Ta₅Ga₂Si (I4/mcm, tetragonal)
functional: r2SCAN meta-GGA
volume of the unit cell: 520.0 Å³
number of formula units Z: 4